First-principles data

LDA gives cubic HfCu4Zn in F-43m (ε = -1.5% along [110], all other strain components zero) a near-Fermi-level density of states (DOS, window half-width ≈ 0.2 eV) of 0.194 states/eV per atom.
r²SCAN predicts that Sc2TiIr3 in P4/mmm has a zz component of the Sc electric-field-gradient tensor in its principal axis system of -1.54 ×10²¹ V/m², an asymmetry parameter of the electric field gradient at Sc of 0.00, a magnitude of the Sc quadrupole coupling constant of 8.17 MHz and a highest ν_NQR(Sc) of 1.75 MHz.
r²SCAN gives tetragonal Zr2MnRu in P4/mmm a Fermi-level DOS projected onto Zr 4d orbitals (per eV per Zr atom) of 0.61, a Fermi-level DOS projected onto Mn 3d orbitals (per eV per Mn atom) of 1.02 and a Fermi-level DOS projected onto Ru 4d orbitals (per eV per Ru atom) of 0.38.
r²SCAN gives monoclinic RhPtZn in Cm a hyperbolic bandwidth of 0.00 eV and a ⟨ε_2^inter⟩ (800–2500 nm) of 57.
r2SCAN+U gives triclinic KMnMo2O8 in P-1 a ⟨V_Bader⟩(K) of 20.3 Å^3, a ⟨V_Bader⟩(Mn) of 7.8 Å^3, a ⟨V_Bader⟩(Mo) of 11.2 Å^3 and a ⟨V_Bader⟩(O) of 17.5 Å^3.
optB88-vdW predicts that montroydite (HgO) in Pnma (-2.4% uniaxial strain along [010]) (remark: doubtful) has a hole eff. mass (directional harmonic avg.) of 1.296 m_e.
r2SCAN+rVV10 predicts that orthorhombic Rh3Bi12Cl2 in Fddd has a zz component of the Cl electric-field-gradient tensor in its principal axis system of -3.23 ×10²¹ V/m², an asymmetry parameter of the electric field gradient at Cl of 0.57, a magnitude of the Cl quadrupole coupling constant of 6.37 MHz and a highest ν_NQR(Cl) of 3.36 MHz.
r²SCAN gives monoclinic K2IrTe3O12 in C2/m a spacing between the uppermost valence band and the next one of like spin of 0.19 eV.
r2SCAN+rVV10 shifted to the HSE06 gap predicts that CsKCuAs in P21/m has a refractive index extrapolated to infinite wavelength of 2.52, an ε_∞ of 6.34, a RI at 589 nm of 3.17, a zero-frequency electronic birefringence Δn(0) of 0.287, a birefringence at 589 nm of 1.243 and a direct absorption onset at α = 1 μm⁻¹ of 1.98 eV.
r2SCAN+U predicts that monoclinic WO(PO4) in C2/c has a spacing between the uppermost valence band and the next one of like spin of 0.00 eV.
r2SCAN+rVV10 gives the (021) facet of orthorhombic CsCuThTe3 in Cmcm a γ_surf of 0.4 J m⁻².
r2SCAN+rVV10 predicts that hexagonal SrNiSb in P-6m2 has a calculated E_g of 0.0 eV.
r2SCAN with HSE06 band edges gives Mg incorporated on the Li sublattice (Mg_Li) in cubic Li3AlN2 in Ia-3 (growth conditions most conducive to defect formation) (remark: further charges may be stable) a formation energy (E_F = E_g/2) of 0.20 eV.
r2SCAN+rVV10 gives PtSe2/PtTeSe bilayer a binding energy E_b of 15.5 meV/Å^2, an interlayer distance of 3.33 Å and a dipole-induced potential step at the interface of -0.108 eV.
r2SCAN+rVV10 gives trigonal Sc2InAl3N6 in P3m1 a formation energy per atom of -1.4 eV/atom.
r2SCAN+rVV10 predicts that glassy Ta0.69Si0.21Pb0.1O2.245 (remark: a learned potential made the glass) has a minimum thermal conductivity at room temperature (Cahill-Pohl model) of 0.70 W m⁻¹ K⁻¹, a Cahill minimum lattice thermal conductivity κ_min at high temperature of 0.75 W m⁻¹ K⁻¹, a v_L of 3.72 km/s and a transverse sound velocity v_t of 2.16 km/s.